DFT results

When Si2O3I2 in C2 is calculated with r2SCAN+rVV10, the volume of the unit cell is 366.4 Å³ and the number of formula units Z is 2.
We ran DFT (PBE) on CsCl-type MgAg and found that its volume of the unit cell is 36.74 Å³ and its number of formula units Z is 1.
We ran r2SCAN+rVV10 on monoclinic Na2Bi2HfTi2O10 in P21/c, No. 14 and found that its volume of the unit cell is 431.8 Å³ and its number of formula units Z is 2.
We ran RPBE on B1 HfC and found that its volume of the unit cell is 102.2 Å³, its number of formula units Z is 4 and its volume per atom is 12.78 Å³.
When cubic Ba4SO3 in P-43m, No. 215 is calculated with DFT (PBEsol), the volume of the unit cell (Z = 1) is 226.9 Å³ and the volume per atom is 28.36 Å³.
When InGaNAs in R3m is calculated with DFT (PBEsol), the volume of the unit cell (hexagonal axes, Z = 3) is 225.9 Å³.
We ran r2SCAN meta-GGA on VW in Pm-3m and found that its volume of the unit cell is 28.83 Å³, its number of atoms in the cell is 2 and its volume per atom is 14.42 Å³.
We ran PBE+D3(BJ)+U on 2H delafossite CuAlO2 and found that its volume of the unit cell (Z = 2) is 79.56 Å³.